DFT results

[r²SCAN] UHO in F4̄3m: electrons per atom (filled shells, U 6d) = 1.7, band centre from the Fermi level (filled shells, U 6d) = -5.28 eV, electrons per atom (filled shells, U 5f) = 3.1, band centre from the Fermi level (filled shells, U 5f) = -0.79 eV, electrons per atom (filled shells, O 2p) = 4.6, band centre from the Fermi level (filled shells, O 2p) = -5.82 eV